| crystal | space group | method | remark | formation energy [eV per atom] | measured |
|---|---|---|---|---|---|
| K3CmSi2O7 | P63/mmc | r²SCAN | - | -2.85 | - |
| hexagonal KTaW2Si6N12 | P-62m, hexagonal | r²SCAN | - | -1.17 | - |
| rhombohedral MgCdZnS3 | R3m, rhombohedral | PBEsol | - | -0.94 | - |
| monoclinic Hg3In2Se6 | C2, monoclinic | HSE06 | - | -0.48 | - |
| triclinic C15H8ClNO2 | P-1, triclinic | r2SCAN+rVV10 | - | -0.11 | - |
| rhombohedral ordered Mg0.5Cd0.5Br2 | R-3m, rhombohedral | HSE06 | - | -1.33 | - |
| trigonal CaFePuO6 | P-31c, trigonal | r2SCAN+U | - | -2.36 | - |
| Ba2MgGa | R3m | r2SCAN+rVV10 | - | -0.23 | - |
| tetragonal YAu4 | I4/mmm, tetragonal | PET-OMAD-S (machine-learned potential) | - | -0.53 | - |
| orthorhombic Na2PbPa2O7 | Imm2, orthorhombic | r²SCAN | - | -2.90 | - |
| VPdS2 | P-6m2 | MACE-MPA-0 (machine-learned potential) | - | -0.70 | - |
| orthorhombic divanadium phosphide (V2P) | Pnma, orthorhombic | r²SCAN | - | -0.87 | - |
| tetragonal ordered Ge0.5Si2.5N4 | I-4, tetragonal | LDA | - | -1.15 | - |
| monoclinic Rb2KMoO4 | C2, monoclinic | r2SCAN+U | - | -1.94 | - |
| cubic TiRh3 | Pm-3m, cubic | r²SCAN | - | -0.67 | - |
| monoclinic Rh2Ga9 | Pc, monoclinic | r²SCAN | - | -0.34 | - |
| orthorhombic CsSm2CuSe4 | Cmcm, orthorhombic | r2SCAN+rVV10 | - | -1.77 | - |
| orthorhombic strontium stannate (SrSnO3) | Cmcm, orthorhombic | r2SCAN+D3(BJ)-ATM | doubtful: it includes the strain energy of another functional's geometry | -2.48 | - |
| monoclinic RhAgRu6 | P2/m, monoclinic | AM05 | doubtful: it includes the strain energy of another functional's geometry | 0.23 | - |
| Heusler NbRu2Al | - | RPA@r2SCAN | doubtful: it includes the strain energy of another functional's geometry | -0.69 | - |
| YScHfSe5 | Fddd | r2SCAN+rVV10 | - | -1.86 | - |
| TaCuAl4 | P4/mmm | MACE-MPA-0 (machine-learned potential) | - | 0.03 | - |
| cubic cadmium indium sulfide (CdIn2S4) | Fd-3m, cubic | vdW-DF3-opt2 | - | -0.65 | - |
| orthorhombic CsCuSe2 | Pmmm, orthorhombic | r²SCAN | - | -0.68 | - |
| orthorhombic RaRe2O6 | Cmmm, orthorhombic | r²SCAN | - | -2.04 | - |
| tetragonal CuZn2GaS4 | I-42m, tetragonal | r2SCAN+rVV10 | - | -0.84 | - |
| tetragonal IrRhPt4Al6 | I4/mmm, tetragonal | r²SCAN | - | -1.03 | - |
| Ag2Nb(S2)(P2S6) | Pnma | rev-vdW-DF2 | - | -0.41 | - |
| orthorhombic Ta3WMn4 | Pmmm, orthorhombic | r²SCAN | - | -0.03 | - |
| trigonal arsenic selenide (As2Se3) | P-3m1, trigonal | rev-vdW-DF2 | - | -0.13 | As2Se3 (phase not stated): formation enthalpy = -24.5 kcal/mol (298 K) |
| monoclinic Bi7O5F11 | C2, monoclinic | PBEsol | - | -2.07 | - |
| triclinic CoGaGeO5 | P-1, triclinic | r2SCAN+U | - | -1.74 | - |